BeS0.631Se0.369 (F-43m, No. 216), randomly mixed alloy by DFT-r2SCAN → volume 15.4 Å³ per atom
orthorhombic trifluoroiodomethane (Cmce, No. 64) by r2SCAN+rVV10 → energy above hull 191 meV/atom, cohesive energy 3.70 eV/atom, density 3.33 g/cm³, formation energy with spin-orbit coupling -1.333 eV/atom
Ga1.917Ag0.083O3 (C2/m, No. 12), randomly mixed alloy by DFT-r2SCAN → mixing energy 8.7 meV/atom, interaction parameter 0.544 eV per shared site, net spin moment 0.03 μB/atom, density 5.96 g/cm³, volume above Vegard's law 0.2 %
tetragonal Ag2BeSnS4 (I-4, No. 82), Sr-for-Ag substitution, site 2a at 0 0 0, in the growth that favours it most by r2SCAN with HSE06 band edges (remark: further charges may be stable) → formation energy with Fermi level at valence band top (charge +1) 0.25 eV, formation energy with Fermi level at valence band top (charge -1) 3.86 eV